Pt3Co/a-Al2O3 interface by r²SCAN with HSE06 band edges (remark: a learned potential made the glass; doubtful) → hole Schottky barrier 3.263 eV
crystalline MoW/a-HfO2 interface, with 4.5 O/nm² at the interface by r²SCAN with HSE06 band edges (remark: a learned potential made the glass; doubtful) → hole Schottky barrier 3.875 eV
largely disordered NiTa/a-ZrO2 interface, with 2 O/nm² at the interface by r²SCAN with HSE06 band edges (remark: a learned potential made the glass; doubtful) → hole Schottky barrier 3.971 eV
crystalline Ru3Ti on amorphous Al2O3 with 7 O/nm² between them by r²SCAN with HSE06 band edges (remark: a learned potential made the glass; doubtful) → hole Schottky barrier 3.39 eV
TiSi3/a-Al2O3 interface by r²SCAN with HSE06 band edges (remark: a learned potential made the glass; doubtful) → hole Schottky barrier 4.21 eV
amorphous Sc0.7Zr0.3O1.2N0.3 on GaN by r²SCAN with hybrid band edges (remark: a learned potential made the glass) → valence-band offset ΔE_v (barrier for holes) 0.063 eV
a-Al0.7Si0.3O0.66N0.66/4H-SiC heterojunction by r²SCAN with hybrid band edges (remark: a learned potential made the glass) → valence-band offset ΔE_v (barrier for holes) 1.27 eV
largely disordered Zr3Ba/a-HfO2 interface by r²SCAN with HSE06 band edges (remark: a learned potential made the glass; doubtful) → hole Schottky barrier 4.672 eV
Ir3Tc on amorphous SiO2 by r²SCAN with HSE06 band edges (remark: a learned potential made the glass; doubtful) → hole Schottky barrier 4.503 eV
crystalline Ti3ZrN4/a-ZrO2 interface, with 7 O/nm² at the interface by r²SCAN with HSE06 band edges (remark: a learned potential made the glass; doubtful) → hole Schottky barrier 3.06 eV
a-Si3N4/4H-SiC heterojunction by r²SCAN with hybrid band edges (remark: a learned potential made the glass) → valence-band offset ΔE_v (barrier for holes) 0.378 eV [expt.: the interface of SiC with Si3N4: valence band offset 0.6 eV (SiC's edge is the higher, film, 6H-SiC (0001) with graphene interlayer, XPS)]
Hf3Ni on amorphous SiO2 by r²SCAN with HSE06 band edges (remark: a learned potential made the glass; doubtful) → hole Schottky barrier 5.574 eV